Calculated properties

[PBEsol] rhombohedral In2Ga2AsSb3 [No. 160]: lowest zone-center optical phonon frequency (negative if imaginary) = 29.49 cm^-1
[r²SCAN] tetragonal In4ZnRh5 [No. 123]: Rh 4d projected DOS at the Fermi level (states/eV per Rh atom) = 0.31, Zn 3d projected DOS at the Fermi level (states/eV per Zn atom) = 0.009, In 5s projected DOS at the Fermi level (states/eV per In atom) = 0.011, In 5p projected DOS at the Fermi level (states/eV per In atom) = 0.14
[r²SCAN] hexagonal In3Pt2NiMg3 [No. 189]: EFG Vzz (Mg) = 0.92 ×10²¹ V/m², asymmetry parameter of the electric field gradient at Mg = 0.96, magnitude of CQ(Mg) = 4.42 MHz, highest-frequency Mg NQR line = 1.18 MHz, EFG Vzz (Ni) = 3.10 ×10²¹ V/m², asymmetry parameter of the electric field gradient at Ni = 0.00
[r²SCAN+rVV10 with HSE06 band edges] Rh(111) on NaCl(001): n-type SBH = 2.96 eV
[r²SCAN] BiCrO4Cl [C2/m]: electron effective mass mn* (density of states) = 6.1 m₀, effective density of states in the conduction band at room temperature = 3.8e+20 cm^-3, energy distance from the lowest conduction band to the next = 0.20 eV, mh* = 2.7 m₀, density of states effective mass of holes = 5.4 m₀, valence-band effective DOS at room temperature = 3.2e+20 cm^-3
[r²SCAN with HSE06 band edges] Pb5ZrTi4O15 [Cmm2], Ti vacancy, site 4e at 0 0.3 0.45, in the growth that favours it most (remark: further charges may be stable): charge-state +1 formation energy (EF at the VB maximum) = 4.52 eV, charge-state 0 formation energy (EF at the VB maximum) = 4.87 eV, charge-state -1 formation energy (EF at the VB maximum) = 5.43 eV, charge-state -2 formation energy (EF at the VB maximum) = 6.45 eV, charge-state -4 formation energy (EF at the VB maximum) = 7.10 eV
[r²SCAN+rVV10 shifted to the HSE06 gap] monoclinic C12H12AgNO3S [No. 4]: absorption threshold for vertical transitions at α = 1 μm⁻¹ = 4.29 eV, calculated optical absorption onset relative to Eg = 0.41 eV, absorption threshold for vertical transitions at α = 10 μm⁻¹ = 5.25 eV, 589 nm absorption coefficient due to k-conserving transitions = 0.00 per μm, ideal solar conversion efficiency of a 0.5 micron thick PV cell without phonon-assisted absorption = 0.0 %
[r²SCAN] rhombohedral Cu3Na3As2 [No. 166]: EFG Vzz (Cu) = -7.63 ×10²¹ V/m², asymmetry parameter of the electric field gradient at Cu = 0.22, magnitude of CQ(Cu) = 40.6 MHz, highest-frequency Cu NQR line = 20.5 MHz, EFG Vzz (As) = 0.68 ×10²¹ V/m², asymmetry parameter of the electric field gradient at As = 0.00